{"formula": "EuLi2GeS4", "sg": "I-42m", "case": "(100) plane strained biaxially by +1.5%, remaining dimensions unchanged", "xc": "HSE", "calculated band-gap energy [eV]": 1.73, "measured": "unstrained EuLi2GeS4 (tetragonal, I-42m): band gap 2.54 eV"}
{"formula": "GeS2", "sg": "P42/nmc", "case": "start: r²SCAN", "xc": "GW (G0W0@r²SCAN)", "calculated band-gap energy [eV]": 2.74, "measured": "GeS2 (phase not stated): band gap 3.4 eV"}